Compound & Symmetry & System & Theory & Result \\
\hline
GeSbZr & P4/nmm, #129 & spin-orbit: if heavy & the Boltzmann equation for a metal (on r²SCAN's electron-phonon coupling, with PBEsol's spin-orbit correction) & ρ$_{ph}$(300 K) from r2SCAN with any SOC correction 24.60 uOhm cm; phonon-limited resistivity along the most conductive direction at 300 K 18.30 uOhm cm; ratio of the largest to the smallest principal resistivity 4.31; electron MFP at 300 K (r²SCAN, incl. SOC correction if any) 8.5 nm; Drude momentum relaxation time of electrons at 300 K in r2SCAN, with any spin-orbit coupling correction included 10.6 fs; 300 K resistivity of 8-nm-wide square nanowires from r2SCAN, corrected for spin-orbit interaction where applicable 39.2 uOhm cm \\
Mg3Ta5Au4 & P4/mmm & spin-orbit: if heavy & the Boltzmann equation for a metal (on r²SCAN's electron-phonon coupling, with PBEsol's spin-orbit correction) & ρ$_{ph}$(300 K) from r2SCAN with any SOC correction 42.76 uOhm cm; ρ$_{ph}$(300 K) along the best-conducting direction (r2SCAN, SOC-corrected where applicable) 32.59 uOhm cm; ratio of worst-direction to best-direction resistivity in r2SCAN, after any SOC correction 3.49; electron MFP at 300 K (r²SCAN, incl. SOC correction if any) 3.8 nm; Drude momentum relaxation time of electrons at 300 K in r2SCAN, with any spin-orbit coupling correction included 5.6 fs; 300 K resistivity of 8-nm-wide square nanowires from r2SCAN, corrected for spin-orbit interaction where applicable 41.6 uOhm cm \\
B$_{4}$N$_{3}$Sc$_{5}$ & P$\bar{3}$m1, #164 & spin-orbit: if heavy & phonons alone in r²SCAN, at 300 K & ρ$_{ph}$(300 K) from r2SCAN with any SOC correction 20.85 uOhm cm; electron MFP at 300 K (r²SCAN, incl. SOC correction if any) 13.0 nm \\